DFT results

Task: estimate the harmonic phonons in HSE06 (as a correction to r2SCAN's) result for RbAg2CuTe2 (C2/m, no. 12).
Answer: upper edge divided by lower edge of the lowest-frequency gap in the HSE06 phonon spectrum (set to 1 without a gap) 1, zero-point vibrational energy calculated with HSE06 15.4 meV/atom, lattice vibrational entropy at 298 K from HSE06 harmonic phonons 306.6 J/(mol K) and CV (298 K, harmonic, HSE06) 147.0 J/(mol K)

Q: What does harmonic phonons in HSE06 (as a correction to r2SCAN's) give for MgPtO3 (R-3, no. 148) (element: O)?
A: The upper edge divided by lower edge of the lowest-frequency gap in the HSE06 phonon spectrum (set to 1 without a gap) is 1.18, the zero-point vibrational energy calculated with HSE06 is 76.7 meV/atom, the lattice vibrational entropy at 298 K from HSE06 harmonic phonons is 78.0 J/(mol K), the CV (298 K, harmonic, HSE06) is 89.0 J/(mol K), the average O phonon frequency (HSE06) is 512 cm⁻¹ and the average O force constant calculated with the HSE06 hybrid functional is 270 N/m.